1. tetragonal NbV4W5 (P4/mmm, tetragonal): r2SCAN states at Fermi level with spin-orbit coupling 0.79 per eV per atom, cohesive energy with spin-orbit coupling 6.33 eV/atom
2. Rb3Pu2HfS6 (C2/m): r2SCAN+rVV10 states at Fermi level with spin-orbit coupling 0.50 per eV per atom
3. trigonal AgRhTeO6 (P-31c, trigonal): r2SCAN states at Fermi level with spin-orbit coupling 0.50 per eV per atom
4. Au2GaSb (R3m): r2SCAN states at Fermi level with spin-orbit coupling 0.35 per eV per atom
5. tetragonal La2PtCu3As4 (P-4m2, tetragonal): r2SCAN states at Fermi level with spin-orbit coupling 0.30 per eV per atom
6. Mg4Au3Ge (P4/mmm): r2SCAN states at Fermi level with spin-orbit coupling 0.28 per eV per atom
7. orthorhombic Sc5Sb (Cmmm, orthorhombic): r2SCAN states at Fermi level with spin-orbit coupling 0.94 per eV per atom
8. La4GeSb2Te (P2/m): r2SCAN+rVV10 states at Fermi level with spin-orbit coupling 0.14 per eV per atom
9. cubic Laves phase HfNi2: r2SCAN states at Fermi level with spin-orbit coupling 0.56 per eV per atom, cohesive energy with spin-orbit coupling 5.51 eV/atom
10. monoclinic IrAu3Zn6 (P2_1/m, monoclinic): r2SCAN states at Fermi level with spin-orbit coupling 0.25 per eV per atom
11. rhombohedral Mg4RhPd2Au (R-3m, rhombohedral): r2SCAN states at Fermi level with spin-orbit coupling 0.42 per eV per atom
12. BiCu5S4 (Pmmn): r2SCAN states at Fermi level with spin-orbit coupling 0.04 per eV per atom
13. Pd3Cu4Au2 (C2/m): r2SCAN states at Fermi level with spin-orbit coupling 0.27 per eV per atom
14. tetragonal IrCu2Zn (I-4m2, tetragonal): r2SCAN states at Fermi level with spin-orbit coupling 0.48 per eV per atom, cohesive energy with spin-orbit coupling 3.96 eV/atom
15. cubic MgPt12B4 (Im-3, cubic): r2SCAN states at Fermi level with spin-orbit coupling 0.54 per eV per atom, cohesive energy with spin-orbit coupling 5.44 eV/atom
16. triclinic V2W3 (P-1, triclinic): r2SCAN states at Fermi level with spin-orbit coupling 0.57 per eV per atom, cohesive energy with spin-orbit coupling 6.49 eV/atom